Calculated properties

FrGdGeS4 in P2_12_12_1, orthorhombic by r²SCAN+rVV10 → S 3p electron count per atom (filled states) 4.7, occupied S 3p band center relative to the valence band maximum -1.68 eV
B2 ScAg in Pm-3m, cubic by r2SCAN → Sc 3d electron count per atom (filled states) 1.8, barycentre of the filled part of the Sc 3d band referenced to the Fermi energy -1.76 eV, Ag 4d electron count per atom (filled states) 9.7, barycentre of the filled part of the Ag 4d band referenced to the Fermi energy -5.36 eV
Cs6Si2OS6 in P21/c by r²SCAN+rVV10 → S 3p electron count per atom (filled states) 5.0, occupied S 3p band center relative to the valence band maximum -1.11 eV
MnNiRhPt in Pmmm by r2SCAN → Pt 5d electron count per atom (filled states) 9.0, barycentre of the filled part of the Pt 5d band referenced to the Fermi energy -3.69 eV
La3RuSi3 in C2/m, monoclinic by r2SCAN → Si 3p electron count per atom (filled states) 2.7, barycentre of the filled part of the Si 3p band referenced to the Fermi energy -2.59 eV
La5MgSn3 in P6_3/mcm, hexagonal by r2SCAN → Sn 5p electron count per atom (filled states) 3.0, barycentre of the filled part of the Sn 5p band referenced to the Fermi energy -1.62 eV
CsAg2AtCl2 in P2_1/m, monoclinic by r²SCAN+rVV10 → Cs 5p electron count per atom (filled states) 6.0, occupied Cs 5p band center relative to the valence band maximum -6.97 eV, Ag 4d electron count per atom (filled states) 9.9, occupied Ag 4d band center relative to the valence band maximum -2.69 eV, At 6p electron count per atom (filled states) 5.3, occupied At 6p band center relative to the valence band maximum -1.65 eV
Be2(BO3)F in R-3c, rhombohedral by r2SCAN → B 2p electron count per atom (filled states) 1.1, occupied B 2p band center relative to the valence band maximum -4.01 eV, O 2p electron count per atom (filled states) 5.0, occupied O 2p band center relative to the valence band maximum -2.70 eV, F 2p electron count per atom (filled states) 5.6, occupied F 2p band center relative to the valence band maximum -3.21 eV
Sc2Ge5 in Pmmn, orthorhombic by r2SCAN → Sc 3d electron count per atom (filled states) 2.0, barycentre of the filled part of the Sc 3d band referenced to the Fermi energy -2.06 eV, Ge 4s electron count per atom (filled states) 1.4, barycentre of the filled part of the Ge 4s band referenced to the Fermi energy -8.37 eV, Ge 4p electron count per atom (filled states) 2.7, barycentre of the filled part of the Ge 4p band referenced to the Fermi energy -3.25 eV
CuMg4Al9Si9O36 in P2, monoclinic by r2SCAN → Cu 3d electron count per atom (filled states) 9.9, occupied Cu 3d band center relative to the valence band maximum -0.53 eV, Al 3p electron count per atom (filled states) 0.7, occupied Al 3p band center relative to the valence band maximum -5.58 eV, Si 3p electron count per atom (filled states) 0.9, occupied Si 3p band center relative to the valence band maximum -6.55 eV
TiV2Ga in Ama2, orthorhombic by r2SCAN → Ti 3d electron count per atom (filled states) 2.9, barycentre of the filled part of the Ti 3d band referenced to the Fermi energy -1.61 eV, V 3d electron count per atom (filled states) 3.9, barycentre of the filled part of the V 3d band referenced to the Fermi energy -1.50 eV, Ga 4s electron count per atom (filled states) 1.2, barycentre of the filled part of the Ga 4s band referenced to the Fermi energy -7.16 eV
Y2Ir4GaSn3 in P-4m2, tetragonal by r2SCAN → Y 4d electron count per atom (filled states) 1.9, barycentre of the filled part of the Y 4d band referenced to the Fermi energy -2.56 eV, Ir 5d electron count per atom (filled states) 8.2, barycentre of the filled part of the Ir 5d band referenced to the Fermi energy -2.66 eV, Ga 4s electron count per atom (filled states) 1.2, barycentre of the filled part of the Ga 4s band referenced to the Fermi energy -6.89 eV
Bi2FeO6 in P4_2/mnm, tetragonal by r²SCAN+U → O 2p electron count per atom (filled states) 5.0, barycentre of the filled part of the O 2p band referenced to the Fermi energy -3.77 eV
Rh2TaIn in P4/mmm, tetragonal by r2SCAN → Rh 4d electron count per atom (filled states) 8.3, barycentre of the filled part of the Rh 4d band referenced to the Fermi energy -2.94 eV, Ta 5d electron count per atom (filled states) 3.7, barycentre of the filled part of the Ta 5d band referenced to the Fermi energy -2.93 eV, In 5s electron count per atom (filled states) 1.0, barycentre of the filled part of the In 5s band referenced to the Fermi energy -6.86 eV
Cs5Cr2S6 in P1 by r²SCAN+rVV10 → Cs 5p electron count per atom (filled states) 6.0, occupied Cs 5p band center relative to the valence band maximum -9.22 eV, Cr 3d electron count per atom (filled states) 4.8, occupied Cr 3d band center relative to the valence band maximum -2.86 eV, S 3p electron count per atom (filled states) 5.0, occupied S 3p band center relative to the valence band maximum -2.83 eV
Sr2Rh4InSn3 in P-4m2, tetragonal by r2SCAN → Rh 4d electron count per atom (filled states) 8.6, barycentre of the filled part of the Rh 4d band referenced to the Fermi energy -2.32 eV, In 5s electron count per atom (filled states) 1.2, barycentre of the filled part of the In 5s band referenced to the Fermi energy -5.85 eV, In 5p electron count per atom (filled states) 2.1, barycentre of the filled part of the In 5p band referenced to the Fermi energy -3.11 eV